Calculated properties

compound, symmetry, method, conventional cell volume (12 atoms) [Å³], volume per atom [Å³]
LiInC, "F-43m, No. 216", TM, 153.3, 12.77